Be2Si2PAs3 (C2) by HSE12s -> theoretical band gap 1.57 eV